NbBSe (R-3m, No. 166), free-standing 2D crystal, 2 ML / vdW-DF-C09 / calculated band gap: 0.00 eV
In2IrSc (Cmcm, No. 63) / r²SCAN / scandium 3d density of states at the Fermi energy per eV per scandium atom: 0.61 / iridium 5d density of states at the Fermi energy per eV per iridium atom: 0.36 / indium 5s density of states at the Fermi energy per eV per indium atom: 0.042 / indium 5p density of states at the Fermi energy per eV per indium atom: 0.35
ordered Sn0.375Ge0.5Si0.125 (P-43m, No. 215) / evGW0 from r2SCAN / minimum vertical QP gap in eigenvalue-only self-consistent GW with fixed W (evGW0): 0.50 eV
PaSr2O4 (Pbam, No. 55) / r²SCAN / me*[100]: 0.60 m0 / electron effective mass along b: 0.78 m0 / electron effective mass me* along the c direction: 0.82 m0
Ga2Te5 (I4/m, No. 87) / r2SCAN+rVV10 / magnetization M: 0.00 Bohr magnetons per atom
V3O5 (P-1, No. 2) / r2SCAN+U / bulk elastic modulus: 211 GPa [expt.: V3O5 (phase not stated): bulk modulus = 269 GPa (single crystal, isothermal, linear P-V fit to 5.5 GPa, static compression)]
Sn2Ba6N (P2_1/c, No. 14) / r²SCAN / ⟨V_Bader⟩(Ba): 33.4 Å³ / ⟨V_Bader⟩(Sn): 64.4 Å³ / ⟨V_Bader⟩(N): 18.8 Å³
CuAg3F7 (Cc, No. 9) / r2SCAN+U / energy above hull (E_hull): 45 meV/atom / mass density: 5.72 g cm⁻³
GaAgS2 (R3m, No. 160) / LDA / softest optical mode frequency at q = 0 (negative if unstable): 16.34 1/cm
beta-Ga2O3 (C2/m, No. 12), V_Ga-H_i / HSE (remark: v_Ga–H_i can rearrange into a lower defect) / defect magnetic moment μ in the q = -1 state: 1 Bohr magnetons / defect magnetic moment μ in the q = -2 state: 0 Bohr magnetons
CaIn2S4 (Cccm), Pm on Ca's site, in the growth that favours it most / r2SCAN with HSE06 band edges (remark: further charges may be stable) / defect formation energy E^f for a mid-gap Fermi level: -0.25 eV
PdRhV6 (Pm-3, No. 200) / r²SCAN / heat of formation: -0.25 eV/atom
Sr5Li6 (Cmmm, No. 65) / r²SCAN / width of the spectral range with hyperbolic behavior: 0.00 eV / chroma: 4 / CIELAB lightness: 94 / redness (a*): 0.00 / yellowness (b*): 4 / minimum ħω_p over polarizations: 3.52 eV
Mn2C (Pnnm, No. 58) / HSE (remark: doubtful) / mean density of states in a window of roughly ±0.2 eV centred on EF: 0.231 states/eV per atom / spin polarization near EF: -54.98 % / maximum spin magnetic moment on a single atom: 3.132 Bohr magnetons
half-Heusler PtScSb (F-43m, No. 216), mobile holes (h⁺) / r2SCAN + spin-orbit coupling (remark: The undoped crystal's own electrons and holes change the coefficient by 10 μV/K or more up to 10¹⁸ per cm³ at 600 K and up to 10¹⁹ at 900 K, and the second set's often at heavier doping and lower temperature too. Those values hang on the gap, and on giving electrons and holes the same relaxation time. HSE06 gives these bands a gap of 0.79 eV) / thermopower at 900 K for a doping level of 1e+18 cm⁻³: 185 uV/K / thermopower at 900 K for a doping level of 1e+19 cm⁻³: 313 uV/K / thermopower at 900 K for a doping level of 1e+20 cm⁻³: 202 uV/K / thermopower at 900 K for a doping level of 1e+21 cm⁻³: 79 uV/K
ScNaCl4 (Pbcn, No. 60), temperature: 300, grain: 20, mass of: Sc, mass: 300.0 / Boltzmann equation in r2SCAN, with Sc's mass set to 300 / off-diagonal share of the phonon thermal conductivity at 300 K from r2SCAN Boltzmann transport with one atomic species assigned a different mass: 26.43 % / four-phonon contribution to the total scattering rate of heat-carrying phonons at 300 K with one element's mass modified (BTE, r2SCAN): 13.9 % / phonon mean free path at 50% cumulative lattice thermal conductivity at 300 K (BTE, r2SCAN, one element's mass changed): 14.4 nm / r2SCAN phonon thermal conductivity in the a direction at 300 K from Boltzmann transport theory with one element's mass artificially altered: 0.56 W/(m·K) / b-axis lattice thermal conductivity at 300 K (BTE, r2SCAN) with the atomic mass of one element changed: 0.50 W/(m·K) / phonon thermal conductivity in the c direction at 300 K from the BTE with r2SCAN force constants and one element assigned a different mass: 0.85 W/(m·K)